NaLi2AsO4 (Pmn21)
functional: DFT-r2SCAN
elastic constant (C11): 132 GPa
elastic constant (C12): 63.7 GPa
elastic constant (C13): 51.8 GPa
elastic constant (C22): 82.6 GPa
elastic constant (C23): 20.1 GPa
elastic constant (C33): 112 GPa